Computed values

When B1 ScS is calculated with anisotropic Eliashberg theory in r²SCAN, the superconducting temperature by anisotropic Eliashberg theory in r2SCAN, with any correction for spin-orbit coupling is 9.2 K. When hexagonal Ba3Al2Ge3 (No. 189) (spin-orbit: if heavy) is calculated with anisotropic Eliashberg theory in r²SCAN, the superconducting temperature by anisotropic Eliashberg theory in r2SCAN, with any correction for spin-orbit coupling is 0.1 K. When orthorhombic La3RhSe2 (No. 71) (spin-orbit: if heavy) is calculated with anisotropic Eliashberg theory in r²SCAN, the superconducting temperature by anisotropic Eliashberg theory in r2SCAN, with any correction for spin-orbit coupling is 0.9 K. We ran anisotropic Eliashberg theory in r²SCAN on orthorhombic Tm3AsS2 (No. 71) and found that its superconducting temperature by anisotropic Eliashberg theory in r2SCAN, with any correction for spin-orbit coupling is 0.5 K.